Simulation summary

r2SCAN predicts that palladium germanide (Pd3Ge2) (Cmcm, #63) has an Im ε_inter at ħω = 3 eV of 12 and an Im ε_inter at ħω = 5 eV of 7.6. r²SCAN+rVV10 predicts that calcium tin selenide (CaSn2Se4) (Cmcm, #63) has an Im ε_inter at ħω = 3 eV of 12 and an Im ε_inter at ħω = 5 eV of 12. r2SCAN gives strontium palladium gallium silicide (Sr2Pd4Ga3Si) (P-4m2, #115) an Im ε_inter at ħω = 0.5 eV of 97, an Im ε_inter at ħω = 0.75 eV of 55, an Im ε_inter at ħω = 1 eV of 40, an Im ε_inter at ħω = 1.25 eV of 27, an Im ε_inter at ħω = 1.5 eV of 21 and an Im ε_inter at ħω = 2 eV of 11. r2SCAN predicts that yttrium zinc silicide (Y2ZnSi2) (P4/mbm, #127) has an Im ε_inter at ħω = 3 eV of 17 and an Im ε_inter at ħω = 5 eV of 8.6. r2SCAN gives copper titanium selenide (Cu3TiSe4) (P-43m, #215) an Im ε_inter at ħω = 3 eV of 6.9 and an Im ε_inter at ħω = 5 eV of 3.1. r²SCAN+rVV10 gives bismuth indium telluride (BiIn3Te2) (I4/mmm, #139) an Im ε_inter at ħω = 0.5 eV of 20, an Im ε_inter at ħω = 0.75 eV of 23, an Im ε_inter at ħω = 1 eV of 21, an Im ε_inter at ħω = 1.25 eV of 16, an Im ε_inter at ħω = 1.5 eV of 17 and an Im ε_inter at ħω = 2 eV of 22. r2SCAN predicts that scandium zirconium arsenide (ScZrAs2) (P4/mmm, #123) has an Im ε_inter at ħω = 3 eV of 12 and an Im ε_inter at ħω = 5 eV of 9.6. r2SCAN gives TaNb3Ga2C2 (P3m1) an Im ε_inter at ħω = 0.5 eV of 27, an Im ε_inter at ħω = 0.75 eV of 28, an Im ε_inter at ħω = 1 eV of 25, an Im ε_inter at ħω = 1.25 eV of 24, an Im ε_inter at ħω = 1.5 eV of 18 and an Im ε_inter at ħω = 2 eV of 17. r2SCAN gives lanthanum platinum silicide (La3Pt4Si2) (C2/m, #12) an Im ε_inter at ħω = 0.5 eV of 76, an Im ε_inter at ħω = 0.75 eV of 55, an Im ε_inter at ħω = 1 eV of 39, an Im ε_inter at ħω = 1.25 eV of 27, an Im ε_inter at ħω = 1.5 eV of 24 and an Im ε_inter at ħω = 2 eV of 12. r2SCAN gives Ba2PdAu intermetallic (P2_1/m, #11) an Im ε_inter at ħω = 0.5 eV of 9.2, an Im ε_inter at ħω = 0.75 eV of 8.7, an Im ε_inter at ħω = 1 eV of 10, an Im ε_inter at ħω = 1.25 eV of 11, an Im ε_inter at ħω = 1.5 eV of 15 and an Im ε_inter at ħω = 2 eV of 12. r2SCAN gives Mg5Ag2 intermetallic (C2/c, #15) an Im ε_inter at ħω = 0.5 eV of 80, an Im ε_inter at ħω = 0.75 eV of 35, an Im ε_inter at ħω = 1 eV of 27, an Im ε_inter at ħω = 1.25 eV of 41, an Im ε_inter at ħω = 1.5 eV of 43 and an Im ε_inter at ħω = 2 eV of 17. r2SCAN gives Y2Pd2Al intermetallic (C2/c, #15) an Im ε_inter at ħω = 3 eV of 6.2 and an Im ε_inter at ħω = 5 eV of 6.9. r2SCAN gives Y6Zn5Ga intermetallic (Cmmm, #65) an Im ε_inter at ħω = 0.5 eV of 14, an Im ε_inter at ħω = 0.75 eV of 7.1, an Im ε_inter at ħω = 1 eV of 9.6, an Im ε_inter at ħω = 1.25 eV of 20, an Im ε_inter at ħω = 1.5 eV of 23 and an Im ε_inter at ħω = 2 eV of 19. r²SCAN+rVV10 predicts that Y4SbAsSe2 (P2/m) has an Im ε_inter at ħω = 3 eV of 7.3 and an Im ε_inter at ħω = 5 eV of 7.9. r2SCAN gives Zr3Cu4Sn2 intermetallic (P-62m, #189) an Im ε_inter at ħω = 3 eV of 13 and an Im ε_inter at ħω = 5 eV of 11. r2SCAN gives sodium silver fluoride (NaAgF5) (C2/c, #15) an Im ε_inter at ħω = 3 eV of 2.0 and an Im ε_inter at ħω = 5 eV of 1.5. r2SCAN predicts that MgRhIn5 intermetallic (P4/mmm, #123) has an Im ε_inter at ħω = 0.5 eV of 50, an Im ε_inter at ħω = 0.75 eV of 57, an Im ε_inter at ħω = 1 eV of 67, an Im ε_inter at ħω = 1.25 eV of 54, an Im ε_inter at ħω = 1.5 eV of 44 and an Im ε_inter at ħω = 2 eV of 23. r2SCAN gives yttrium bismuth oxide (Y2Bi2O7) (Fd-3m, #227) an Im ε_inter at ħω = 3 eV of 1.1 and an Im ε_inter at ħω = 5 eV of 5.5. r2SCAN predicts that Ag3Au8Al2 intermetallic (P2/m, #10) has an Im ε_inter at ħω = 0.5 eV of 108, an Im ε_inter at ħω = 0.75 eV of 59, an Im ε_inter at ħω = 1 eV of 34, an Im ε_inter at ħω = 1.25 eV of 21, an Im ε_inter at ħω = 1.5 eV of 14 and an Im ε_inter at ħω = 2 eV of 9.3. r2SCAN gives BaAu2Sn intermetallic (R-3m, #166) an Im ε_inter at ħω = 3 eV of 8.6 and an Im ε_inter at ħω = 5 eV of 5.0. r2SCAN gives barium indium zirconium oxide (Ba2InZrO6) (Fm-3m, #225) an Im ε_inter at ħω = 0.5 eV of 6.0, an Im ε_inter at ħω = 0.75 eV of 1.8, an Im ε_inter at ħω = 1 eV of 2.1, an Im ε_inter at ħω = 1.25 eV of 0.48, an Im ε_inter at ħω = 1.5 eV of 0.58 and an Im ε_inter at ħω = 2 eV of 0.28. r2SCAN predicts that calcium gallium germanide (Ca2Ga2Ge) (C2/m, #12) has an Im ε_inter at ħω = 3 eV of 16 and an Im ε_inter at ħω = 5 eV of 5.5. r2SCAN predicts that EuC10 (Im-3) has an Im ε_inter at ħω = 3 eV of 5.5 and an Im ε_inter at ħω = 5 eV of 3.3. r2SCAN predicts that ZrTi3Pd2 intermetallic (P4mm, #99) has an Im ε_inter at ħω = 3 eV of 10 and an Im ε_inter at ħω = 5 eV of 9.2.